Simulation summary

[r2SCAN+U] Ba2NiTeO6 in P-3m1: magnetic moment = 0.20 μB/atom
[PBE] AlB₃P₄ in P4̄3m: heat of formation = -0.25 eV/atom
[r2SCAN] LiSeO3F in P1: magnetic moment = 0.00 μB/atom
[r2SCAN] Th₂O₃Br₂ in R3̄m: density ρ = 7.63 g/cm3, cohesive energy (E_coh) = 6.60 eV/atom
[PBEsol] Al₂Ga₂In₂Sb₅As in Pm: cell volume per atom = 29.7 Å^3/atom
[PBEsol] AlB2-type tantalum diboride: lattice parameter a = 3.085 Å, unit cell dimension c = 3.286 Å, density ρ = 12.42 g/cm3, nearest-neighbor distance averaged over all atoms = 1.995 Å; vs lab value: a = 3.09, c = 3.24 Å (C32), density = 12.58 g/cm³
[r2SCAN+rVV10] KSrSbO3 in R3m: cell volume per atom = 19.7 Å^3/atom
[PBEsol] B31 nickel monosilicide, (100)-oriented surface, 10.2 Å slab: E_vac − EF = 4.88 eV; vs lab value: NiSi (Pnma): work function = 4.82 eV